First-principles data

Task: estimate the rVV10 result for Zr<sub>2</sub>SiAsTe<sub>2</sub> [P-4m2] (+1.5% (001) biaxial strain).
Answer: lowest optical phonon at the zone centre (negative if imaginary) 63.55 cm⁻¹

Q: What does r2SCAN with HSE06 band edges give for an O-site vacancy in burpalite (Na<sub>2</sub>CaZrSi<sub>2</sub>O<sub>7</sub>F<sub>2</sub>) (4e site (0.13, 0.52, 0.23)) (remark: further charges may be stable)?
A: The zero phonon line (electron capture at charge +1) is 3.49 eV, the relaxation energy (electron capture at charge +1) is 1.57 eV, the mean phonon energy (electron capture at charge +1) is 70 meV, the lower bound on the Huang Rhys factor (electron capture at charge +1) is 22.4, the classical barrier to nonradiative capture (electron capture at charge +1) is 0.59 eV and the emission peak if radiative (electron capture at charge +1) is 1.92 eV.

Task: estimate the r2SCAN+rVV10 result for NH<sub>4</sub>AgMoSe<sub>4</sub> [P1].
Answer: field gradient Vzz (Ag) -5.20 ×10²¹ V/m², field gradient's asymmetry (Ag) 0.12, field gradient Vzz (Mo) 1.16 ×10²¹ V/m², field gradient's asymmetry (Mo) 0.25, quadrupole coupling size (Mo) 0.615 MHz and highest NQR line (Mo) 0.182 MHz

Q: What does r²SCAN give for the F interstitial adjacent to C replacing O in m-ZrO<sub>2</sub> (remark: C_O–F_i(0) can rearrange into a lower defect; the host may rearrange around C_O–F_i(0); C_O–F_i can rearrange into a lower defect)?
A: The metastable transition level above valence band (+1/0) is 1.89 eV.

Q: What does GFN1-xTB (tight binding) give for TiSe<sub>2</sub> [P4<sub>2</sub>/mnm] (remark: doubtful: it relaxed to a cell whose proportions differ from the given one's by over 8%)?
A: The density of states within about 0.2 eV of the Fermi level is 1.508 states/eV per atom.

Task: estimate the r2SCAN+rVV10 result for LiBaCeS<sub>3</sub> [Cmcm].
Answer: magnetic moment 0.00 μB/atom

Q: What does r²SCAN give for NaCaB5O9 [P21/c]?
A: The bulk modulus is 60 GPa.

Task: estimate the OFR2 result for BaAu2BP [I4mm].
Answer: volume 22.2 Å³/atom

Task: estimate the r²SCAN result for the (0001) surface of Fe<sub>3</sub>AlGe [R-3m] (terminated by 2 Ge over Fe<sub>3</sub>Al and, on the other side, terminated by Fe<sub>3</sub>Al over Fe<sub>3</sub>Al).
Answer: mean surface energy 1.56 J/m² and mean tensile surface stress averaged over directions 1.4 N/m

Q: What does r2SCAN+rVV10 give for C<sub>28</sub>H<sub>34</sub> [P-1]?
A: The bulk modulus is 12 GPa.

Task: estimate the r2SCAN+rVV10 result for Ba<sub>2</sub>Pd<sub>3</sub>SnSb<sub>4</sub> [P-4m2].
Answer: states at the Fermi level 0.33 per eV per atom

Task: estimate the optPBE-vdW result for Cu2TeBr6 [R-3].
Answer: volume 29.9 Å³/atom

Q: What does r2SCAN+rVV10 give for Sr<sub>3</sub>CaN<sub>2</sub>I<sub>2</sub> [Cm]?
A: The computed least direct gap is 2.31 eV and the computed band gap with spin-orbit coupling is 2.29 eV.

Task: estimate the GGA-PBEsol result for In<sub>4</sub>Ga<sub>2</sub>As<sub>3</sub>PSb<sub>2</sub> [P1].
Answer: shear modulus (Hill average) 28.33 GPa, Young's modulus (Hill average) 72.59 GPa, highest zone-centre vibration of the computed cell 330.2 cm⁻¹, energy of mixing from In2GaAs2Sb and In2GaP2Sb in the Cm structure -1.170 meV/atom, Poisson's ratio (Hill average) 0.281 and Vickers hardness (empirical estimate) 4.277 GPa

Q: What does r2SCAN+U give for Bi<sub>4</sub>Al<sub>7</sub>CrO<sub>18</sub> [P2]?
A: The effective density of valence states at 300 K is 2.3e+20 per cm³, the distance to the next valence band of its spin is 0.00 eV and the distance to the valence top of the other spin is 0.78 eV.

Task: estimate the r2SCAN shifted to the HSE06 gap result for NaB<sub>3</sub>SeO<sub>7</sub> [P2<sub>1</sub>/c].
Answer: onset of direct absorption at 1 per μm 6.14 eV, computed onset above band gap 0.04 eV, onset of direct absorption at 10 per μm 6.38 eV, direct absorption at 589 nm 0.00 per μm and efficiency of an ideal solar cell 0.5 μm thick by direct absorption 0.0 %